Calculated properties

According to r2SCAN, Pd5Al3 (space group Pbam) (for T = 600 K) has a cubic forces at classical thermal displacements percent of harmonic of 27, a four phonon percent of heat carrying phonons scattering of 18 and a tunnelling percent of conductivity of 22.

According to r2SCAN, SrSeO4 (space group P21/c) (at 300 K) has a cubic forces at classical thermal displacements percent of harmonic of 16, a four phonon percent of heat carrying phonons scattering of 21 and a tunnelling percent of conductivity of 24.

At the r2SCAN+U level, CoP2O6 (space group C2/c) (for T = 600 K) shows a cubic forces at classical thermal displacements percent of harmonic of 19.

At the r2SCAN level, Mg3Nb2O8 (space group Cmce) (for T = 300 K) shows a cubic forces at classical thermal displacements percent of harmonic of 15, a four phonon percent of heat carrying phonons scattering of 3 and a tunnelling percent of conductivity of 6.